{"formula": "cubic Ag2SeO4", "sg": "Fd-3m", "xc": "DFT-PBEsol", "theoretical density [g cm⁻³]": 6.38}
{"formula": "hexagonal CaAlSi", "sg": "P6_3/mmc", "xc": "DFT-r2SCAN", "width of the transparency window above the lowest plasmon [eV]": 0.00, "spectral width of the hyperbolic region [eV]": 0.12, "CIELAB chroma": 9, "CIELAB lightness": 68, "color coordinate a*": -5, "color coordinate b*": -8}
{"formula": "LuYMgHg", "sg": "F-43m", "xc": "DFT-r2SCAN", "formation enthalpy [eV atom⁻¹]": -0.29}
{"formula": "orthorhombic HgPt(CN)2", "sg": "Aem2", "xc": "r2SCAN+rVV10", "formation enthalpy [eV atom⁻¹]": 0.24}
{"formula": "rhombohedral BaAg2CdSb2", "sg": "R-3m", "xc": "r2SCAN+rVV10", "cohesive energy Ec [eV atom⁻¹]": 2.94, "N(EF) [per eV per atom]": 0.457}
{"formula": "orthorhombic Pd2Au(001) surface", "sg": "Cmcm", "case": "t_film = 5.9 Å", "xc": "DFT-PBEsol", "computed band gap Eg [eV]": 0.00}
{"formula": "Cs2NaInBr6", "sg": "Fm-3m", "xc": "DFT-r2SCAN", "theoretical density [g cm⁻³]": 4.20, "E_hull (compound itself excluded from the hull) [meV per atom]": 1, "cohesive energy Ec [eV atom⁻¹]": 2.92}
{"formula": "rhombohedral LaOF", "xc": "PET-OMAD-S (machine-learned potential)", "remark": "without LO-TO splitting", "highest phonon wavenumber at q = 0 (without LO–TO splitting) [cm-1]": 395}
{"formula": "NdNi4In", "sg": "F-43m", "xc": "DFT-r2SCAN", "remark": "4f moments left out", "net spin moment [μ_B/atom]": 0.00}
{"formula": "Hf2FeSi2", "sg": "Immm", "case": "double counting: fixed, kelvin: 600", "xc": "PBEsol+DMFT at 600 K with a fixed double counting, paramagnetic", "gap in the paramagnetic DMFT spectral function [eV]": 0.0, "effective mass enhancement from dynamical mean-field theory": 1.4, "DMFT Sommerfeld coefficient per mole of formula units [mJ/(mol K²)]": 10.1, "maximum persistent local magnetic moment along one axis in the paramagnetic state (DMFT) [μ_B]": 0.5, "maximum instantaneous local moment along a single axis (DMFT) [μ_B]": 1.85}
{"formula": "orthorhombic InAlPAs", "sg": "Pmm2", "case": "(001)-plane biaxial strain: -1.5%", "xc": "HSE06@PBE", "computed band gap Eg [eV]": 1.65}
{"formula": "hexagonal W2Be2C3", "sg": "P-6m2", "xc": "DFT-r2SCAN", "net spin moment [μ_B/atom]": 0.00}